Q: What does r2SCAN+rVV10 give for O2SSeZr2 (P2_1, No. 4)?
A: The net moment is 0.00 μB/formula unit.

Task: estimate the PBEsol result for FeHgNNi2 (P4/mmm, No. 123) (remark: another spin order may be lower).
Answer: net moment 2.05 μB/formula unit

Q: What does PBE give for NaHP2O6 (P-1)?
A: The net moment is 0.00 μB/formula unit.

Q: What does r2SCAN+rVV10 give for CdInSb2Sr (R-3m, No. 166)?
A: The net moment is 0.00 μB/formula unit.

Task: estimate the r2SCAN result for Pt2InSn2 (P-3m1).
Answer: net moment 0.00 μB/formula unit

Task: estimate the r2SCAN result for tristrontium aluminate (Sr3Al2O6) (P1, No. 1).
Answer: net moment 0.00 μB/formula unit

Q: What does r2SCAN give for C12Hf23MgN12 (Pm, No. 6)?
A: The net moment is 0.00 μB/formula unit.

Task: estimate the PBEsol result for Co3Mn8Nb (P3m1, No. 156) (remark: another spin order may be lower).
Answer: net moment 3.67 μB/formula unit

Q: What does r2SCAN+rVV10 give for RaPuS3 (Pnma)?
A: The net moment is 4.0 μB/formula unit.

Q: What does r2SCAN+rVV10 give for Bi2Br7Cs (P-1, No. 2)?
A: The net moment is 0.00 μB/formula unit.

Q: What does PBE+U give for Co3Eu4Ga16 (P4/mmm, No. 123)?
A: The net moment is 0.00 μB/formula unit.

Q: What does r2SCAN+U give for CrF6Gd (Fm-3m, No. 225)?
A: The net moment is 4.0 μB/formula unit.

Q: What does revTPSS give for rutile MnF2 (P42/mnm) (remark: in its own antiferromagnetic order)?
A: The net moment is 0.00 μB/formula unit.

Q: What does r2SCAN give for La2N3 (I-43d, No. 220)?
A: The net moment is 0.00 μB/formula unit.

Task: estimate the PBE result for IK2LaO6 (Fm-3m, No. 225).
Answer: net moment 0.00 μB/formula unit

Task: estimate the r2SCAN+U result for AgCrO2F2 (P21/m).
Answer: net moment 0.00 μB/formula unit

Q: What does PBE give for ISbSr2 (R-3m, No. 166)?
A: The net moment is 0.00 μB/formula unit.

Task: estimate the r2SCAN+rVV10 result for Rb2Cr3Te4 (Ibam).
Answer: net moment 12.00 μB/formula unit

Q: What does r2SCAN+U+rVV10 give for GeNi2O14Tc2Te (P-31c, No. 163)?
A: The net moment is 0.00 μB/formula unit.

Q: What does r2SCAN+rVV10 give for AlBi2FeO6 (P4/mmm, No. 123) (remark: another spin order may be lower)?
A: The net moment is 4.99 μB/formula unit.

Task: estimate the r2SCAN result for kalistrontite (potassium strontium sulfate).
Answer: net moment 0.00 μB/formula unit

Task: estimate the HSE06+D3 result for ZB indium(III) arsenide.
Answer: net moment 0.00 μB/formula unit

Q: What does HSE06 give for AgAlS4Zn2 (I-42m, No. 121)?
A: The net moment is 0.00 μB/formula unit.

Task: estimate the r2SCAN+rVV10 result for Na2Sb3Te6 (C2/m).
Answer: net moment 0.00 μB/formula unit

Q: What does r2SCAN give for Al3CuO6 (Ia-3, No. 206)?
A: The net moment is 0.00 μB/formula unit.

Task: estimate the r2SCAN result for AsMnRhRu (P4/nmm, No. 129).
Answer: net moment 5.0 μB/formula unit

Task: estimate the r2SCAN result for Al6Mg4O12Se (I-43m, No. 217).
Answer: net moment 0.00 μB/formula unit

Q: What does HSE06 give for BaO4SnSr (P4/nmm, No. 129)?
A: The net moment is 0.00 μB/formula unit.

Q: What does HISS give for Au4CoCu3 (Pmmm, No. 47) (remark: doubtful: it relaxed to a cell whose proportions differ from the given one's by over 8%; another spin order may be lower)?
A: The net moment is 2.33 μB/formula unit.

Q: What does r2SCAN give for O2TiZr5 (Pmm2, No. 25)?
A: The net moment is 0.00 μB/formula unit.

Q: What does r2SCAN+rVV10 give for BCV2 (Cmcm, No. 63)?
A: The net moment is 0.00 μB/formula unit.

Q: What does r2SCAN give for CaLa2Zn (P4mm, No. 99)?
A: The net moment is 0.71 μB/formula unit.